formula, space group, case, theory, remark, surface energy [J m⁻²], measured
BrINa4Pb2Sb2(10-14) slab, No. 160, -, r²SCAN+rVV10, -, 0.43, -
Fe2W(0001) slab, No. 194, -, r2SCAN meta-GGA, -, 2.96, -
Fe3RbTe3(0 0 1) slab, No. 11, -, r2SCAN meta-GGA, -, 0.19, -
As4C12F31IN12(0 1 -1) slab, No. 1, -, r²SCAN+rVV10, -, 0.11, -
orthorhombic Bi2O9SrTa2(1 1 0) slab, No. 36, terminated by BiO over O, r2SCAN meta-GGA, -, 1.15, -
B4Os4Pr(3 1 0) slab, No. 86, -, r2SCAN meta-GGA, -, 2.44, -
stishovite (O2Si), No. 136, (1 1 0) surface plane, r2SCAN meta-GGA, -, 1.43, O2Si (phase not stated): mean surface energy 0.287 J/m² (surface free energy in vacuo)
kagome Fe3Sn2(01-12) slab, -, -, r2SCAN meta-GGA, perhaps lowered by a distortion, 1.12, -